DFT results

At the PET-OMat-S (machine-learned potential) level, cubic ReK2Br6 (remark: not the ground state) shows a unit-cell volume of 1210 Å³ and a number of atoms in the cell of 36.

According to DFT (PBEsol), MoTa7 [P4/mmm] has a cell volume V of 138.5 Å³ and a number of atoms in the cell of 8.

At the DFT (PBEsol) level, In2Ca3Ge4 [C2/m] shows a cell volume V of 425.5 Å³, a number of formula units Z of 2 and a volume per atom of 23.64 Å³.

At the HSE06 hybrid DFT level, Ag5Zn3Y2Ba2 [P1] shows a volume of the conventional unit cell (12 atoms) of 304.0 Å³.

According to WC, Co2WHf [P4/mmm] has a conventional cell volume (4 atoms) of 55.36 Å³ and a volume per atom of 13.84 Å³.

According to SevenNet-l3i5 (machine-learned potential), Ta3CN2 [Cm] has a cell volume V (12 atoms) of 133.1 Å³ and a volume per atom of 11.09 Å³.

According to SevenNet-l3i5 (machine-learned potential), SnCaF6 [R-3] has a unit cell volume (hexagonal axes, Z = 3) of 451.7 Å³.

According to HSE06+D3, Cd3SiS2F6 [P-3m1] has a unit cell volume of 208.4 Å³, a number of formula units Z of 1 and a volume per atom of 17.37 Å³.

According to DFT-LDA, RbAlF4 [P4/mbm] has a unit cell volume (12 atoms) of 155.0 Å³ and a volume per atom of 12.92 Å³.

At the r2SCAN+rVV10 level, AgHf2 [I4/mmm] shows a cell volume V (Z = 2) of 121.1 Å³ and a volume per atom of 20.19 Å³.

At the PET-OMat-S (machine-learned potential) level, BeSiN2 [P-6m2] shows a cell volume (4 atoms) of 38.89 Å³.

According to HSE06 hybrid DFT, Ti4Fe3RuAl8 [P-43m] has a cell volume V (Z = 1) of 213.9 Å³.